Computed values

tetragonal InPd2Sr5 (space group I4/mcm) was studied in DFT (r2SCAN), where its volume-normalised absorption cross-section of a small spherical particle in water over 400–700 nm equals 34 μm²/μm³ and its volume-normalised absorption cross-section of a small spherical particle in water over 700–1350 nm equals 6.9 μm²/μm³.